Calculated properties

Compound & Space group & Case & Functional & Remark & Result & measured \\
\hline
Rb2K2HgP2 & R-3m & - & PET-MAD-S 1.6+D3(BJ) (machine-learned potential) & - & lowest zone-center optical phonon frequency (negative if imaginary) 37.90 cm^-1; average κ_L at 300 K 1.054 W/m-K; phonon thermal conductivity perpendicular to the c-axis at 300 K 1.059 W/m-K; c-axis lattice thermal conductivity at 300 K 1.044 W/m-K; orientation-averaged phonon thermal conductivity at 300 K for isotopically pure material 1.056 W/m-K & - \\
triclinic ordered Al0.5In0.5GaS2Se & P1 & +2.4% uniaxial strain along [010], other dimensions held & DFT (r2SCAN) & - & lowest zone-center optical phonon frequency (negative if imaginary) 46.93 cm^-1 & - \\
rhombohedral Br6K2LaRb & R3 & - & DFT (PBEsol) & - & lowest zone-center optical phonon frequency (negative if imaginary) 34.40 cm^-1; one-third of the trace of the high-frequency dielectric tensor 2.728; long-wavelength refractive index n_∞ averaged over polarisation directions 1.652; optical birefringence (extraordinary minus ordinary) -0.002 & - \\
monoclinic AlO3Sc & P2_1/m & -1.5% biaxial strain in the (100) plane & DFT (PBEsol) & - & lowest zone-center optical phonon frequency (negative if imaginary) 119.5 cm^-1; one-third of the trace of the high-frequency dielectric tensor 3.566; long-wavelength refractive index n_∞ averaged over polarisation directions 1.889 & - \\
rhombohedral CaCu4P2 & R-3m & - & DFT (r2SCAN) & - & lowest zone-center optical phonon frequency (negative if imaginary) 78.96 cm^-1 & - \\
L12 Ag3In & - & +1.8% shear strain between [110] and [001] & DFT-LDA & - & lowest zone-center optical phonon frequency (negative if imaginary) 99.38 cm^-1 & - \\
trigonal CdI6RhTl & P312 & - & DFT (PBEsol) & - & lowest zone-center optical phonon frequency (negative if imaginary) 10.37 cm^-1 & - \\
Sn5Ge4Si & Imm2 & - & PET-OMat-S (machine-learned potential) & - & lowest zone-center optical phonon frequency (negative if imaginary) 35.95 cm^-1 & - \\
Sc2PBi & P63/mmc & +0.5% biaxial strain in the (11-20) plane & PET-OMAD-S (machine-learned potential) & - & lowest zone-center optical phonon frequency (negative if imaginary) 51.89 cm^-1 & - \\
orthorhombic CdCu2S4Si & Pmn2_1 & +1.5% uniaxial strain along [010], other dimensions held & DFT (r2SCAN) & - & lowest zone-center optical phonon frequency (negative if imaginary) 52.78 cm^-1; one-third of the trace of the high-frequency dielectric tensor 6.706; long-wavelength refractive index n_∞ averaged over polarisation directions 2.590 & - \\
tetragonal Ag3Au4 & I4/mmm & - & PET-OMat-S (machine-learned potential) & - & lowest zone-center optical phonon frequency (negative if imaginary) 30.72 cm^-1 & - \\
hexagonal CdO & P6_3mc & - & MACE-MPA-0 (machine-learned potential) & - & lowest zone-center optical phonon frequency (negative if imaginary) 37.76 cm^-1 & - \\
In2AlNSb2 & F222 & - & PET-OMAD-S (machine-learned potential) & - & lowest zone-center optical phonon frequency (negative if imaginary) -43.51 cm^-1 & - \\
tetragonal AgAu2Zn & P4/mmm & at 12 GPa & hybrid DFT (HSE06) & - & lowest zone-center optical phonon frequency (negative if imaginary) 80.63 cm^-1 & - \\
orthorhombic BaO2 & Cmcm & - & hybrid DFT (HSE06) & doubtful: it relaxed to a cell whose proportions differ from the given one's by over 8% & lowest zone-center optical phonon frequency (negative if imaginary) 93.60 cm^-1 & - \\
orthorhombic MnTi3 & Immm & - & DFT (PBEsol) & - & lowest zone-center optical phonon frequency (negative if imaginary) 92.95 cm^-1 & - \\
monoclinic Ca5O6Sr & C2/m & -1% biaxial strain in the (001) plane & DFT (PBEsol) & - & lowest zone-center optical phonon frequency (negative if imaginary) 154.3 cm^-1; one-third of the trace of the high-frequency dielectric tensor 3.873; long-wavelength refractive index n_∞ averaged over polarisation directions 1.968 & - \\
hexagonal BaCaOSe & P6_3mc & on the lattice of BaCaOS & hybrid DFT (HSE06) & - & lowest zone-center optical phonon frequency (negative if imaginary) 50.69 cm^-1 & - \\
Ta2V3Mn & R-3m & - & hybrid DFT (HSE06) & - & lowest zone-center optical phonon frequency (negative if imaginary) 162.2 cm^-1 & - \\
monoclinic Cl4F2GeRb2 & C2/m & - & DFT (r2SCAN) & - & lowest zone-center optical phonon frequency (negative if imaginary) -31.84 cm^-1 & - \\
hexagonal BiBrSe & P6_3mc & +2.25% biaxial strain in the (0001) plane & rVV10 & - & lowest zone-center optical phonon frequency (negative if imaginary) 21.47 cm^-1 & - \\
GaAl6As5P2 & R3m & - & DFT (r2SCAN) & - & lowest zone-center optical phonon frequency (negative if imaginary) 41.99 cm^-1; average κ_L at 300 K 43.52 W/m-K; phonon thermal conductivity perpendicular to the c-axis at 300 K 51.03 W/m-K; c-axis lattice thermal conductivity at 300 K 28.48 W/m-K; orientation-averaged phonon thermal conductivity at 300 K for isotopically pure material 43.84 W/m-K & - \\
Y3Au2Cu3 & P-62m & - & PET-OMat-S (machine-learned potential) & - & lowest zone-center optical phonon frequency (negative if imaginary) 36.15 cm^-1 & - \\
C5Si3 & Cm & - & hybrid DFT (HSE06) & - & lowest zone-center optical phonon frequency (negative if imaginary) 283.6 cm^-1 & - \\
orthorhombic O5Ta2 & Pbam & - & DFT (r2SCAN) & - & lowest zone-center optical phonon frequency (negative if imaginary) 45.94 cm^-1; average κ_L at 300 K 3.307 W/m-K; orientation-averaged phonon thermal conductivity at 300 K for isotopically pure material 3.309 W/m-K & O5Ta2 (phase not stated): thermal conductivity = 0.2 W/(m K) (thin film coating, photothermal displacement) \\
hexagonal Cd2MnS3 & P6_3mc & +3% biaxial strain in the (11-20) plane, other dimensions held & DFT (r2SCAN) & not the ground state & lowest zone-center optical phonon frequency (negative if imaginary) 28.10 cm^-1 & - \\
Heusler MgNi2Sb & - & - & DFT (r2SCAN) & - & lowest zone-center optical phonon frequency (negative if imaginary) 104.2 cm^-1 & - \\
SrGaB2O6 & R-3 & -1% biaxial strain in the (0001) plane & DFT (r2SCAN) & - & lowest zone-center optical phonon frequency (negative if imaginary) 124.3 cm^-1 & - \\
rhombohedral Hf3P4 & R-3m & on the lattice of Th3P4 & DFT (PBEsol) & - & lowest zone-center optical phonon frequency (negative if imaginary) -152.9 cm^-1 & - \\
tetragonal Ge2MgRu2 & I4/mmm & - & HISS & - & lowest zone-center optical phonon frequency (negative if imaginary) 116.1 cm^-1 & - \\
Mg3Cd3SeTe5 & P3m1 & - & DFT (PBEsol) & - & lowest zone-center optical phonon frequency (negative if imaginary) 18.27 cm^-1 & - \\
tetragonal Au2In8NiPd & I4/mmm & on the lattice of NiPdAu2Sn8 & MACE-MPA-0 (machine-learned potential) & - & lowest zone-center optical phonon frequency (negative if imaginary) 50.40 cm^-1 & - \\